At the r2SCAN level, the (110) Bi2Ni2ZrMg surface (I-42d) (Bi2Ni2ZrMg-terminated, with Bi2Ni2ZrMg beneath, from the bulk band edges) shows a valence band maximum below the vacuum level of 3.87 eV.
According to HSE06, the (001) NbVO4 surface (I41/a) (film 5.1 angstroms in thickness) has a valence band maximum below the vacuum level of 6.11 eV.
At the HSE06 level, the (20-1) Tb3Si2S8I surface (C2/c) (S-terminated, with S and S beneath, from the bulk band edges) (remark: 4f levels left out) shows a valence band maximum below the vacuum level of 7.24 eV.
At the r2SCAN+U+rVV10 level, the (0001) Cr4Ge2O9Cl2 surface (P321) shows a valence band maximum below the vacuum level of 7.10 eV.
According to r2SCAN, the (110) surface of tetragonal BaTiO3 (P4mm) (ending in half a plane of O over BaTiO, from the bulk band edges) has a valence band maximum below the vacuum level of 6.02 eV.
At the r2SCAN level, the (110) BaSi6N8 surface (Imm2) (terminated by a half-occupied layer of Ba, with N beneath, from the bulk band edges) shows a valence band maximum below the vacuum level of 4.12 eV.
According to r2SCAN, the (110) Na2SrMgP2O8 surface (C2/c) (terminated by O (out of NaPO2), with O, NaPO, NaPO (out of NaPO2) and O beneath, from the bulk band edges) has a valence band maximum below the vacuum level of 7.21 eV.